WMo3 (space group P4/mmm, #123) was studied in DFT (PBE) (remark: doubtful), where its N(E) within ~0.2 eV of EF equals 0.526 states/eV per atom.

KBaBi (space group Pnma, #62) was studied in HSE06+D3, where its ΔHf equals -0.9 eV atom⁻¹.

Within r2SCAN meta-GGA, AlVO4 (space group P-1, #2) is found to have a crystal density of 3.33 g/cm³, a decomposition energy (negative if stable) of -36 meV atom⁻¹ and an E_coh of 6.13 eV atom⁻¹.

Within r2SCAN meta-GGA, PbBi2S4 (space group R-3m) is found to have a net magnetic moment μ of 0.0 μB per atom.